Q: What does r2SCAN give for YScRhZn (space group F-43m)?
A: The small-sphere absorption in water over the 400–700 nm range is 21 μm²/μm³ and the small-sphere absorption in water over the 700–1350 nm range is 10 μm²/μm³.

Q: What does r2SCAN give for the Ca-Pt-Ga compound Ca4PtGa3 (space group Pmm2)?
A: The small-sphere absorption in water over the 400–700 nm range is 28 μm²/μm³ and the small-sphere absorption in water over the 700–1350 nm range is 7.1 μm²/μm³.

Q: What does r2SCAN give for the Zr-Mo-Ga compound Zr2MoGa2 (space group P4/mbm)?
A: The small-sphere absorption in water over the 400–700 nm range is 11 μm²/μm³ and the small-sphere absorption in water over the 700–1350 nm range is 7.0 μm²/μm³.

Task: estimate the r2SCAN result for barium indium silicide (Ba3In2Si2) (space group Immm).
Answer: small-sphere absorption in water over the 400–700 nm range 13 μm²/μm³ and small-sphere absorption in water over the 700–1350 nm range 4.6 μm²/μm³

Task: estimate the r2SCAN result for the Sc-Ni-Cu-Ga compound Sc4Ni2CuGa (space group R-3m).
Answer: small-sphere absorption in water over the 400–700 nm range 18 μm²/μm³ and small-sphere absorption in water over the 700–1350 nm range 12 μm²/μm³

Q: What does r2SCAN give for the Y-Zr-Cu compound YZr2Cu (space group P4mm)?
A: The small-sphere absorption in water over the 400–700 nm range is 18 μm²/μm³ and the small-sphere absorption in water over the 700–1350 nm range is 4.2 μm²/μm³.

Q: What does r2SCAN give for strontium palladium platinum arsenide (Sr2PdPt4As3) (space group P-4m2)?
A: The small-sphere absorption in water over the 400–700 nm range is 20 μm²/μm³ and the small-sphere absorption in water over the 700–1350 nm range is 8.7 μm²/μm³.

Q: What does r2SCAN give for Sc3Au2Al4 (space group C2/m)?
A: The small-sphere absorption in water over the 400–700 nm range is 18 μm²/μm³ and the small-sphere absorption in water over the 700–1350 nm range is 5.7 μm²/μm³.